Simulation summary

tetragonal Pd2Cu (space group I4/mmm, tetragonal), lattice fixed to that of Au2Cu | PBEsol+DMFT | Sommerfeld coefficient γ: 10.422 mJ/(mol K²)
Co4Rh (space group I4/m) | PBEsol+DMFT | Sommerfeld coefficient γ: 52.90 mJ/(mol K²)
CoSe (space group R-3m) | PBEsol+DMFT | Sommerfeld coefficient γ: 6.686 mJ/(mol K²)
orthorhombic Rh2CdCu3 (space group Cmmm, orthorhombic), lattice fixed to that of Rh2CdZn3 | PBEsol+DMFT | Sommerfeld coefficient γ: 24.756 mJ/(mol K²)
tetragonal SrIrFeB2 (space group I-4m2, tetragonal) | PBEsol+DMFT | Sommerfeld coefficient γ: 15.575 mJ/(mol K²)
LaCoGe (space group P4/nmm) | PBEsol+DMFT | Sommerfeld coefficient γ: 13.692 mJ/(mol K²)
monoclinic Mg3La2Co2(100) slab (space group C2/m, monoclinic), 5.0 Å slab | PBEsol+DMFT | Sommerfeld coefficient γ: 15.673 mJ/(mol K²)
tetragonal WRh2Al3 (space group P4/mmm, tetragonal) | PBEsol+DMFT | Sommerfeld coefficient γ: 8.400 mJ/(mol K²)
orthorhombic Ru6Cd5P (space group Immm, orthorhombic) | PBEsol+DMFT | Sommerfeld coefficient γ: 58.43 mJ/(mol K²)
orthorhombic RhPtCuAl3 (space group Pmm2, orthorhombic) | PBEsol+DMFT | Sommerfeld coefficient γ: 8.292 mJ/(mol K²)
tetragonal RuRh2Pd(110) slab (space group P4/mmm, tetragonal), 3.8 Å slab | PBEsol+DMFT | Sommerfeld coefficient γ: 28.588 mJ/(mol K²)
orthorhombic NiPt2AgAl4 (space group Pmmm, orthorhombic) | PBEsol+DMFT | Sommerfeld coefficient γ: 5.672 mJ/(mol K²)